At the r2SCAN level, MoGaB in Cmmm shows a volume of the unit cell of 157.9 Å³, a number of atoms in the cell of 12 and a volume per atom of 13.16 Å³. At the HSE06 level, Sc9Ni2Pd in Immm shows a conventional cell volume of 496.5 Å³ and a number of formula units Z of 2. At the rigid-ion Morse (force field) level, ZrO2 in P42/nmc (remark: doubtful) shows a conventional cell volume of 66.03 Å³ and a number of atoms in the cell of 6. According to r²SCANh, GdAg₂ in I4/mmm has a conventional cell volume of 130.9 Å³ and a number of formula units Z of 2. At the r²SCAN+rVV10 level, Na₈Ag₃ in R3̄m shows a volume of the conventional unit cell (hexagonal axes, 33 atoms) of 836.9 Å³ and a volume per atom of 25.36 Å³. At the HSE06 level, Sr₂ZnGa₃Al₄ in P4̄m2 shows a conventional cell volume (10 atoms) of 212.3 Å³ and a volume per atom of 21.23 Å³. According to r2SCAN, MgZnSSe in R3m has a conventional cell volume (hexagonal axes, 12 atoms) of 272.5 Å³. According to r²SCAN+D3(BJ), InAl₅SbAs₅ in P3m1 has a unit cell volume (Z = 1) of 293.4 Å³. At the PET-MAD-S 1.6+D3(BJ) (machine-learned potential) level, InAlSb₂ in P4̄m2 shows a unit-cell volume of 253.0 Å³, a number of formula units Z of 2 and a volume per atom of 31.62 Å³. According to PET-OMat-S (machine-learned potential), Pd₂AgSn₂ in P3m1 has a unit cell volume (Z = 1) of 100.7 Å³. According to r2SCAN, HfZr₃Sn₂N₂ in P3m1 has a volume of the conventional unit cell of 137.0 Å³ and a number of atoms in the cell of 8. At the rVV10 level, Ga₄Se₃S in P6₃mc shows a volume of the unit cell (16 atoms) of 397.8 Å³. According to HISS, Na₂HgSiS₄ in I4̄2m has a conventional cell volume (Z = 2) of 384.8 Å³. According to r²SCAN-L, rocksalt ZrN in Fm3̄m has a unit cell volume (8 atoms) of 96.81 Å³ and a volume per atom of 12.10 Å³. According to LDA, PbSb₂S₂Te₂ in R3m has a unit cell volume (hexagonal axes, Z = 3) of 563.5 Å³ and a volume per atom of 26.83 Å³. According to r2SCAN, TiV₂C₂N in C2 has a unit cell volume (12 atoms) of 109.8 Å³ and a volume per atom of 9.149 Å³. According to PBEsol, TaWCN in R3m has a unit-cell volume (hexagonal axes, 12 atoms) of 128.1 Å³. According to PET-OMat-S (machine-learned potential), V₃Se₄ in C2/m (remark: not the ground state) has a volume of the unit cell of 252.4 Å³ and a number of atoms in the cell of 14. According to MACE-MPA-0 (machine-learned potential), NaPb₂LaTi₄O₁₂ in P4̄2m has a conventional cell volume of 243.8 Å³ and a number of atoms in the cell of 20. According to HSE06, CaAg₂Sn₃ in P6/mmm has a cell volume V of 155.1 Å³, a number of atoms in the cell of 6 and a volume per atom of 25.84 Å³. At the PBE level, Hf₃TiO₈ in Pmm2 shows a unit cell volume of 132.4 Å³ and a number of atoms in the cell of 12. According to HSEsol, Ba₂AgIO₆ in R3̄ has a conventional cell volume (hexagonal axes) of 443.1 Å³ and a number of formula units Z of 3. According to GFN1-xTB (tight binding), WS₃ in Pm3̄m has a volume of the unit cell (Z = 1) of 101.6 Å³. According to TM, L12 VIr₃ has a cell volume (Z = 1) of 54.95 Å³ and a volume per atom of 13.74 Å³.